BeZnSi$_2$As$_4$ (I$\bar{4}$) by MACE-MPA-0 (machine-learned potential) -> cell volume 334.4 Å³, number of formula units Z 2
hafnium tin oxide (Hf$_2$SnO$_6$) (I4/mmm) by PBEsol -> conventional cell volume (Z = 2) 192.7 Å³
V$_3$O$_2$N$_2$H (P$\bar{6}$m2) by PBE -> unit cell volume (8 atoms) 65.84 Å³
Mo-W-Ir-Ni compound Mo$_3$WIr$_2$Ni$_2$ (Fmm2) by MACE-MPA-0 (machine-learned potential) -> cell volume (32 atoms) 451.2 Å³, volume per atom 14.10 Å³
Fe7C3 (Pnma) by optB88-vdW -> cell volume (Z = 4) 362.0 Å³, volume per atom 9.050 Å³
BaLa5Te8 (I-4) by r2SCAN+D4 -> volume of the unit cell (Z = 2) 935.6 Å³, volume per atom 33.41 Å³
Ru-Co-Al compound Ru$_3$CoAl$_4$ (Fmmm) by BEEF-vdW -> unit-cell volume (32 atoms) 421.7 Å³
RbOH·H$_2$O (Cmc2$_1$) by r2SCAN+rVV10 -> unit cell volume 272.9 Å³, number of formula units Z 4
K$_2$CdCl$_2$Br$_2$ (I4/mmm) by MS1 -> unit cell volume (14 atoms) 458.5 Å³, volume per atom 32.75 Å³
platinum silicide (Pt$_3$Si) (Pm$\bar{3}$m) by vdW-DF-cx -> conventional cell volume (4 atoms) 58.06 Å³
hafnium nitride chloride (HfNCl) (R$\bar{3}$m) by r2SCAN+rVV10 -> unit cell volume (hexagonal axes, 18 atoms) 304.6 Å³
Li2CrF6 (P21/c) by r2SCAN+U -> unit cell volume (Z = 2) 183.6 Å³
KNaSiH6 (F-43m) by r2SCAN -> unit cell volume 415.1 Å³, number of atoms in the cell 36
Ta-Nb-Au-Pb compound TaNb$_2$Au$_6$Pb$_3$ (Cmmm) by LDA -> cell volume 458.9 Å³, number of formula units Z 2
BaZn2O3 (Immm) by LDA -> volume of the unit cell 152.4 Å³, number of atoms in the cell 12, volume per atom 12.70 Å³
In$_2$Ga$_2$PSb$_3$ (Amm2) by PBEsol -> unit-cell volume 466.6 Å³, number of formula units Z 2
TaReS3Te (P3m1) by r2SCAN+rVV10 -> cell volume V 118.7 Å³, number of atoms in the cell 6, volume per atom 19.78 Å³
Zn-Sn compound ZnSn$_2$ (C2/m) by r2SCAN+D3(BJ)-ATM -> unit cell volume 138.4 Å³, number of atoms in the cell 6, volume per atom 23.07 Å³
NaCl-type barium oxide by rigid-ion Morse (force field) -> unit-cell volume 166.5 Å³, number of formula units Z 4
magnesium zinc hafnium oxide (MgZnHf$_2$O$_6$) (R3) by MACE-MPA-0 (machine-learned potential) -> unit cell volume (hexagonal axes, 30 atoms) 355.6 Å³, volume per atom 11.85 Å³
copper zirconium tin oxide (CuZr$_{12}$Sn$_3$O$_{32}$) (I$\bar{4}$3m) by r2SCAN -> cell volume 1072 Å³, number of atoms in the cell 96
TlI (Fm-3m) by r2SCAN -> volume of the conventional unit cell (8 atoms) 351.1 Å³, volume per atom 43.89 Å³
BiSbSe$_2$Br$_2$ (P2$_1$/m) by PBE+D3 -> conventional cell volume (Z = 2) 367.0 Å³
SrMg2O3 (Immm) by r2SCAN0 -> unit cell volume 143.9 Å³, number of atoms in the cell 12